DFT results

[hybrid DFT (HSE06)] CsI, Schottky disorder (per vacancy pair), CsCl-type (remark: not checked against measurements): formation energy for non-interacting defects with full formal charges = 1.00 eV
[DFT (r2SCAN)] amorphous O63.64Zr18.18Al18.18, Ag-for-Al substitution, mean over sites, Fermi level at the valence band's top, against fcc Ag and fcc Al (remark: the same calculation in HSE06 failed its lab check; a learned potential made the glass): ΔH_f of the defect, charge state +1 = 8.27 eV, ΔH_f of the defect, charge state 0 = 8.62 eV, ΔH_f of the defect, charge state -1 = 9.98 eV, ΔH_f of the defect, charge state -2 = 11.70 eV
[RPA+ on HSE06's orbitals] SrCl2, chlorine Frenkel pair, fluorite-type: formation energy for non-interacting defects with full formal charges = 2.11 eV
[DFT (r2SCAN)] SrO, neutral O-site vacancy, rock-salt, neutral (remark: this method missed its lab check): formation energy E_f for μ = ½E(isolated O2) = 6.89 eV
[DFT (r2SCAN)] amorphous N57.14Si42.86, Cl-for-N substitution, mean over sites, Fermi level at the valence band's top, against Cl2 molecules and N2 molecules (remark: the same calculation in HSE06 failed its lab check in oxides; a learned potential made the glass; a lower structure may be missing): ΔH_f of the defect, charge state +2 = 1.61 eV, ΔH_f of the defect, charge state +1 = 2.96 eV, ΔH_f of the defect, charge state 0 = 3.42 eV, ΔH_f of the defect, charge state -1 = 5.27 eV